First-principles data

| Crystal | Space group | Functional | Result |
|---|---|---|---|
| V3TiO | P4/mmm, no. 123 | PBEsol | volume of the conventional unit cell (5 atoms) 58.95 Å³ |
| AlGa3In2N6 | P3m1, no. 156 | r2SCAN | unit cell volume 150.8 Å³; number of formula units Z 1 |
| Ni5Pd4Fe2Mn | Pmm2, no. 25 | PBEsol | unit-cell volume (12 atoms) 147.4 Å³ |
| CoSr2O4 | P21, no. 4 | r²SCAN+U | unit cell volume 230.7 Å³; number of atoms in the cell 14; volume per atom 16.48 Å³ |
| Pd6Ba2Sb | C2/m, no. 12 | r2SCAN | unit-cell volume (18 atoms) 384.5 Å³ |
| NpCsBr4 | Cmcm, no. 63 | r²SCAN+U | unit-cell volume 1061 Å³; number of formula units Z 4 |
| 2H-cadmium iodide | P-3m1, no. 164 | optB86b-vdW | unit cell volume (3 atoms) 107.5 Å³; volume per atom 35.83 Å³ |
| AlGa2AsSe3 | Cm, no. 8 | r2SCAN | unit cell volume (Z = 2) 344.1 Å³ |
| ordered HfSn0.5Si0.5O4 | I-4m2, no. 119 | PBEsol | volume of the unit cell 283.9 Å³; number of atoms in the cell 24; volume per atom 11.83 Å³ |
| ordered Cd0.75Hg0.25S0.25Se0.25Te0.5 | Amm2, no. 38 | HSE06 | cell volume V (16 atoms) 499.3 Å³ |
| ordered Hf1.5Zr0.5V2C3N | Pm, no. 6 | PET-OMAD-S (machine-learned potential) | unit cell volume 164.8 Å³; number of atoms in the cell 16; volume per atom 10.30 Å³ |
| NiRuGe2 | P21, no. 4 | PBE | volume of the conventional unit cell (Z = 2) 110.5 Å³; volume per atom 13.81 Å³ |
| SnSi2 | Fm-3m, no. 225 | PET-MAD-S 1.6 (machine-learned potential) | cell volume 272.5 Å³; number of atoms in the cell 12 |
| Ga2CS | P3m1, no. 156 | LDA | volume of the unit cell (4 atoms) 61.68 Å³ |
| CsTmZnTe3 | Cmcm | revPBE | volume of the conventional unit cell 937.2 Å³; number of formula units Z 4 |
| CrP4O12 | P21, no. 4 | r²SCAN+U | conventional cell volume 488.6 Å³; number of atoms in the cell 34 |